Computed values

We ran r²SCAN on BaIrAs2 [Cmcm, #63] and found that its unit cell volume is 367.5 Å³ and its number of atoms in the cell is 16.

We ran r²SCAN on Mg2NiSi [P63/mmc] and found that its unit cell volume (Z = 2) is 124.6 Å³ and its volume per atom is 15.58 Å³.

We ran r2SCAN+rVV10 on Bi6TaO12 [R-3, #148] and found that its unit cell volume (hexagonal axes) is 858.4 Å³ and its number of atoms in the cell is 57.

We ran mBEEF on W2Al [I4/mcm, #140] and found that its unit cell volume (Z = 4) is 178.7 Å³ and its volume per atom is 14.89 Å³.